Within PBEsol+DMFT, NiSiP [F-43m] is found to have a Sommerfeld constant of 4.041 mJ/(mol K²).

Within PBEsol+DMFT, a (1 1 0)-oriented CoPdTi2 surface [P4/mmm, No. 123] (5.9 Å thick film) is found to have a Sommerfeld constant of 13.512 mJ/(mol K²).

Within PBEsol+DMFT, CrMn8Ta6V [I4/mmm, No. 139] is found to have a Sommerfeld constant of 20.24 mJ/(mol K²).

Within PBEsol+DMFT, Co3IrRu2Ta2 [C2/m, No. 12] is found to have a Sommerfeld constant of 24.520 mJ/(mol K²).

Within PBEsol+DMFT, CoNi3S4 [P-43m, No. 215] is found to have a Sommerfeld constant of 21.296 mJ/(mol K²).

Within PBEsol+DMFT, B11 TiAu [P4/nmm] is found to have a Sommerfeld constant of 2.910 mJ/(mol K²).

Within PBEsol+DMFT, CoInMgZr [P4_2/mmc, No. 131] is found to have a Sommerfeld constant of 10.160 mJ/(mol K²).

Within PBEsol+DMFT, BiNi3Sn2 [Cmcm, No. 63] is found to have a Sommerfeld constant of 8.322 mJ/(mol K²).

TaTiSi2C4 [P3m1] was studied in PBEsol+DMFT, where its Sommerfeld constant equals 5.832 mJ/(mol K²).

Within PBEsol+DMFT, rutile niobium dioxide (NbO2) is found to have a Sommerfeld constant of 4.188 mJ/(mol K²).

Within PBEsol+DMFT, Hf4FeCuP2 [Pm] (+3% uniaxial strain along [001], other dimensions held) is found to have a Sommerfeld constant of 13.760 mJ/(mol K²).

Dy2FeRu3Si4 [C222] was studied in PBEsol+DMFT, where its Sommerfeld constant equals 15.63 mJ/(mol K²).

AgPdSb4 [P4/mmm, No. 123] was studied in PBEsol+DMFT, where its Sommerfeld constant equals 5.574 mJ/(mol K²).

Within PBEsol+DMFT, a (0 0 1)-oriented Ge2MnVZr2 surface [P-4m2, No. 115] (21.2 Å thick film) is found to have a Sommerfeld constant of 34.452 mJ/(mol K²).

Within PBEsol+DMFT, a (1 0 1)-oriented AuCoSn4 surface [P4/mmm, No. 123] (3.7 Å thick film) is found to have a Sommerfeld constant of 18.654 mJ/(mol K²).

As2Co6La [P4/mmm, No. 123] was studied in PBEsol+DMFT, where its Sommerfeld constant equals 190.26 mJ/(mol K²).

a (1 1 0)-oriented Al5Co2IrNi2 surface [P4mm, No. 99] (4.1 Å thick film) was studied in PBEsol+DMFT, where its Sommerfeld constant equals 52.83 mJ/(mol K²).

Mo3Pt5 [P4/mmm] was studied in PBEsol+DMFT, where its Sommerfeld constant equals 15.344 mJ/(mol K²).

Fe3VZr2 [R-3m, No. 166] was studied in PBEsol+DMFT, where its Sommerfeld constant equals 51.138 mJ/(mol K²).

C3MoSi2 [I-4m2, No. 119] was studied in PBEsol+DMFT, where its Sommerfeld constant equals 10.338 mJ/(mol K²).

Within PBEsol+DMFT, Al2GaGe2RhSc3 [Amm2, No. 38] is found to have a Sommerfeld constant of 7.173 mJ/(mol K²).

Within PBEsol+DMFT, CuRu4Ta3 [Pmmm, No. 47] is found to have a Sommerfeld constant of 5.856 mJ/(mol K²).

Within PBEsol+DMFT, HfNiZn2 [F-43m, No. 216] (fixed HfPdZn2 cell) is found to have a Sommerfeld constant of 5.128 mJ/(mol K²).

VHfTaC3 [Imm2] was studied in PBEsol+DMFT, where its Sommerfeld constant equals 6.558 mJ/(mol K²).